First-principles data

formula & symmetry & case & measured & method & remark & result \\
\hline
HfCuGa₅ & P4/mmm & - & - & DFT (r2SCAN) & - & enthalpy of formation -0.19 eV per atom \\
Zr₀.₉₅₂W₀.₀₄₈S₂ & P3̄m1 & random solid solution & - & r²SCAN+rVV10 & - & mean abs. μ_spin in W spheres 0.95 μ_B \\
TaNb₁₅ & Cmmm & - & - & DFT (r2SCAN) & - & average Bader volume per Ta atom 19.4 Å^3; average Bader volume per Nb atom 17.9 Å^3 \\
BaCa₃Pd & Pm3̄m & neutral interstitial boron (Bᵢ), supercell of 40 atoms & - & DFT (PBEsol) & - & density of states within about 0.4 eV of the Fermi energy 0.882 states/eV per atom \\
SrIr₆In₁₂ & R3̄m & - & - & DFT (r2SCAN) & - & Im ε_inter at ħω = 3 eV 11; Im ε_inter at ħω = 5 eV 7.9 \\
zincblende MgS & - & sulfur vacancy (VS) & - & r²SCAN with HSE06 band edges & - & (+/2+) double donor level above the valence band 2.24 eV; (+/2+) double donor level below the conduction band 2.29 eV; (0/+) donor level above the valence band 2.47 eV; (0/+) donor level below the conduction band 2.05 eV \\
CaSi/Si(001) metal-semiconductor junction, with interfacial F & - & - & - & DFT (r2SCAN) & - & interfacial energy -0.42 J m-2 \\
C₁₈H₁₈N₂O₈ & P1̄ & - & - & DFT (r2SCAN) & - & r2SCAN band gap without spin-orbit coupling 2.96 eV \\
LuNbO₄ & P2/c & - & - & r²SCAN + spin-orbit coupling & - & valence-band spin splitting Δ_v 0.00 meV; α (VB spin splitting) 0.00 eV Å; SOC-induced conduction-band spin splitting 0.00 meV; spin-splitting strength α in the conduction band 0.00 eV Å \\
La₅Sc₄Pt₄ & I4/m & - & - & DFT (r2SCAN) & - & average QTAIM charge of La 1.05 e; average QTAIM charge of Sc 1.11 e; average QTAIM charge of Pt -2.43 e \\
CsRb₂KAu₄ & R3̄m & - & - & r²SCAN + spin-orbit coupling & - & electronic band gap at the r2SCAN+SOC level 0.56 eV \\
CaYPdPt & F4̄3m & - & - & DFT (r2SCAN) & - & elastic shear modulus 34.7 GPa; Young's modulus 92.2 GPa; Poisson's ratio 0.33; crystal density 8.52 g/cm³; bulk modulus 90.4 GPa; Ranganathan–Ostoja-Starzewski anisotropy index 0.00 \\
KIn2TiCl6 & P-1 & - & - & r²SCAN+U+rVV10 shifted to the HSE06 gap & - & computed absorption onset relative to the band gap 0.26 eV; direct absorption onset at α = 10 μm⁻¹ 3.56 eV; 589 nm absorption coefficient due to k-conserving transitions 0.00 per μm; ideal solar cell efficiency for a 0.5 μm thick absorber with direct absorption only 4.7 % \\
Ti₅GaTe₂ & I4/mcm & - & - & DFT (r2SCAN) & - & number of electrons in occupied 3d states per Ti atom 3.1; centre of gravity of the occupied Ti 3d states with respect to the Fermi energy -1.54 eV; number of electrons in occupied 4s states per Ga atom 1.1; centre of gravity of the occupied Ga 4s states with respect to the Fermi energy -7.12 eV; number of electrons in occupied 4p states per Ga atom 2.7; centre of gravity of the occupied Ga 4p states with respect to the Fermi energy -2.95 eV \\
Ce3S4 & I-43d & (110) surface, ending in S over Ce & - & DFT (r2SCAN) & - & workfunction 3.15 eV \\
UNi₂Al₃ & P6/mmm & - & - & DFT (r2SCAN) & - & average Bader volume per U atom 21.4 Å^3; average Bader volume per Ni atom 20.2 Å^3; average Bader volume per Al atom 10.7 Å^3 \\
Mg3Nb2O8 & Cmce & - & - & DFT (r2SCAN) & - & ε_s 8.5 \\
ScZrAuIn & P4mm & - & - & DFT (r2SCAN) & - & number of electrons in occupied 5s states per In atom 1.1; centre of gravity of the occupied In 5s states with respect to the Fermi energy -6.01 eV; number of electrons in occupied 5p states per In atom 2.4; centre of gravity of the occupied In 5p states with respect to the Fermi energy -2.66 eV \\
pyrite-type NiF₂ & - & - & NiF2 (P42/mnm): formation enthalpy = -158 kcal/mol (298 K) & r²SCAN+U & - & enthalpy of formation -2.27 eV per atom \\
Na2CeMnSe4 & P2/m & - & - & DFT (r2SCAN) & - & enthalpy of formation -1.47 eV per atom \\
Mg₃PdPt & Cmcm & - & - & DFT (r2SCAN) & - & average Bader volume per Mg atom 6.2 Å^3; average Bader volume per Pd atom 29.7 Å^3; average Bader volume per Pt atom 35.1 Å^3 \\
MgCoFe₂B & P4/mmm & - & - & SCAN & - & density of states within about 0.2 eV of the Fermi energy 0.923 states/eV per atom; DOS spin polarization near E_F -61.15 %; highest spin moment of any atom 2.518 μ_B \\
LuIrSi & Pnma & electrons & - & HSE06 + spin-orbit coupling & - & maximum power factor per unit relaxation time (PF/τ) at 300 K 0.80 ×10¹⁰ W/(m K² s); maximum power factor per unit relaxation time (PF/τ) at 600 K 2.3 ×10¹⁰ W/(m K² s); maximum power factor per unit relaxation time (PF/τ) at 900 K 4.0 ×10¹⁰ W/(m K² s) \\
Ba₂Cu₂TeSF₂ & P4mm & - & - & DFT (r2SCAN) & - & crystal density 5.91 g/cm³ \\
In₂SbP & I4̄2d & electrons as charge carriers & - & HSE06 + spin-orbit coupling & - & maximum power factor divided by relaxation time at 900 K with a Seebeck coefficient magnitude of at least 100 μV/K 4.5 ×10¹⁰ W/(m K² s) \\
Zr₂Co₃Sn & P6₃/mmc & - & - & DFT (r2SCAN) & - & Néel transition temperature 697 K; mean-field estimate of the ordering temperature 1410 K; paramagnetic Curie temperature θ_p 1070 K; bandwidth of the spin-wave dispersion 751 meV; maximum spin wave speed c_max 40 km/s \\
SnWO₄ & Pnna & (010) surface plane, terminated by a half layer of Sn over O & - & DFT (r2SCAN) & - & specific surface energy 0.34 J m-2 \\
MgRh₇ & Fm3̄m & - & - & DFT (r2SCAN) & - & 400–700 nm absorption cross section per volume of a sphere in water in the small-particle limit 9.0 μm²/μm³; 700–1350 nm absorption cross section per volume of a sphere in water in the small-particle limit 1.5 μm²/μm³ \\
Ti2CuAu & P4mm & - & - & DFT (r2SCAN) & - & Im ε_inter at ħω = 0.5 eV 7.9; Im ε_inter at ħω = 0.75 eV 23; Im ε_inter at ħω = 1 eV 33; Im ε_inter at ħω = 1.25 eV 26; Im ε_inter at ħω = 1.5 eV 27; Im ε_inter at ħω = 2 eV 33 \\
Y₂C(0001) (R3̄m)/BaAgSb(101̄0) (P6₃/mmc) interface, lattice match 2 & - & - & - & r²SCAN+rVV10 with HSE06 band edges & this method failed a lab check: a barrier's change between two metals on one substrate & Schottky barrier Φ_n 0.485 eV; Schottky barrier Φ_p -0.130 eV \\
MoCoB & Pnma & - & - & DFT (r2SCAN) & - & free-carrier plasma energy without interband screening 2.02 eV; smallest principal value of unscreened ħω_p 1.84 eV; solar energy absorption of an opaque layer 38 %; visible light transmittance of a 10 nm film 14 %; average interband ε₂ between 800 and 2500 nm 53 \\
CuZnGa₃ & P1̄ & - & - & DFT (r2SCAN) & - & V/N 17.5 Å3/atom \\